Task: estimate the r2SCAN result for orthorhombic K₃AuTe in Cmcm.
Answer: unit cell volume 799.6 Å³ and number of atoms in the cell 20

Q: What does vdW-DF give for K$_3$AsP$_2$ in C2/c?
A: The volume of the unit cell is 830.8 Å³ and the number of formula units Z is 4.

Q: What does PBEsol give for LaCeRu$_2$Sn$_2$ in P$\bar{6}$m2?
A: The unit cell volume is 262.1 Å³, the number of formula units Z is 2 and the volume per atom is 21.84 Å³.

Q: What does PBEsol give for SnHg3STe3 in P3m1?
A: The unit cell volume is 263.8 Å³ and the number of atoms in the cell is 8.

Task: estimate the PBEsol result for HfGaAl$_2$ in Fmmm.
Answer: cell volume (16 atoms) 269.5 Å³

Task: estimate the r2SCAN result for Ni$_4$PtB$_2$S in I4/mcm.
Answer: unit cell volume (Z = 4) 329.0 Å³ and volume per atom 10.28 Å³

Q: What does PBEsol+D3(BJ) give for Rb$_2$Sn$_2$PBi in P3m1?
A: The cell volume (Z = 1) is 198.9 Å³.

Q: What does r2SCAN give for GaAl$_2$Bi$_3$ in Imm2?
A: The volume of the unit cell is 386.9 Å³, the number of formula units Z is 2 and the volume per atom is 32.24 Å³.

Task: estimate the HSE06 result for RbTlS in P3m1.
Answer: cell volume V 105.8 Å³ and number of formula units Z 1

Q: What does MACE-MPA-0 (machine-learned potential) give for MoCo$_4$Al$_5$ in P4/mmm?
A: The volume of the conventional unit cell is 122.6 Å³ and the number of formula units Z is 1.

Task: estimate the PBEsol result for tetragonal YC$_2$.
Answer: conventional cell volume (Z = 2) 80.77 Å³

Q: What does r2SCAN give for 211 MAX phase Nb$_2$AlC?
A: The cell volume V is 116.3 Å³ and the number of formula units Z is 2.

Task: estimate the SevenNet-0 (machine-learned potential) result for ZrFeSb in P63mc.
Answer: conventional cell volume 110.9 Å³, number of atoms in the cell 6 and volume per atom 18.49 Å³

Task: estimate the rev-vdW-DF2 result for Cd2GaTaAs4 in Pmm2.
Answer: unit-cell volume (8 atoms) 215.1 Å³

Task: estimate the PBEsol result for Bi$_4$TeS$_2$ in R3m.
Answer: conventional cell volume (hexagonal axes, 21 atoms) 614.7 Å³ and volume per atom 29.27 Å³

Q: What does PET-OMAD-S (machine-learned potential) give for Rb$_3$TeF in Pm$\bar{3}$m?
A: The unit cell volume is 164.3 Å³ and the number of formula units Z is 1.

Task: estimate the PBEsol result for Ru5Rh in C2/m.
Answer: cell volume V (Z = 4) 320.3 Å³

Q: What does r²SCAN+U give for Mn$_2$Au$_2$O$_5$ in C2/m?
A: The unit cell volume (18 atoms) is 212.4 Å³.

Q: What does r²SCAN+rVV10 give for CsSeCN in P4mm?
A: The volume of the unit cell (Z = 1) is 117.2 Å³ and the volume per atom is 29.29 Å³.

Q: What does EAM (force field) give for W3Ta2MoAl2 in Pm?
A: The cell volume V is 137.5 Å³, the number of formula units Z is 1 and the volume per atom is 17.19 Å³.

Q: What does r²SCAN+D3(BJ) give for CFN in Imm2 (remark: doubtful: two programs disagree under rVV10)?
A: The volume of the conventional unit cell is 95.53 Å³, the number of formula units Z is 2 and the volume per atom is 15.92 Å³.

Q: What does r2SCAN give for Ta$_2$V$_3$Re in R$\bar{3}$m?
A: The volume of the unit cell (hexagonal axes, 18 atoms) is 274.4 Å³.

Task: estimate the MACE-MPA-0 (machine-learned potential) result for ordered Mg$_{0.875}$Zn$_{0.125}$Se in Cmmm.
Answer: unit cell volume 660.8 Å³, number of atoms in the cell 32 and volume per atom 20.65 Å³

Q: What does r2SCAN give for Sc$_2$PtSn in P2$_1$/m?
A: The unit-cell volume is 166.4 Å³ and the number of formula units Z is 2.